compound & space group & system & observed & theory & formation energy from the elements [eV per atom] \\
\hline
Au2InGaTe4 & I-4 & - & - & r2SCAN & -0.30 \\
filled skutterudite Ge₁₂Pt₄U & - & - & - & r2SCAN & -0.32 \\
Co₂F₈LiTl & Cmmm, No. 65 & - & - & r²SCAN+U & -2.36 \\
Ge₃Ti₄W & I4/mcm, No. 140 & - & - & r2SCAN & -0.62 \\
K₂NdS₄Y & P2/m, No. 10 & - & - & r²SCAN+rVV10 & -2.17 \\
Ni9AlSn2 & I4/mmm & I4/mmm order with 56% unlike pairs & - & PBEsol & -0.29 \\
rhombohedral titanous fluoride & - & - & formation enthalpy -1412.1 kJ/mol (298 K) & optB86b-vdW & -3.44 \\
Ag₆AuIn & P6̄m2, No. 187 & - & - & r2SCAN & -0.06 \\